[r2SCAN meta-GGA] orthorhombic Y4PtAl3 [Pmm2, orthorhombic] (remark: metallic, and in good metals electrons carry most of the heat): Pugh ratio (K/G) = 1.96, longitudinal elastic wave velocity (vl) = 4.68 km s⁻¹, S-wave velocity VS = 2.58 km s⁻¹, average elastic wave velocity vm = 2.87 km s⁻¹, Debye characteristic temperature = 296 K, theoretical minimum κL = 0.65 W/(m·K)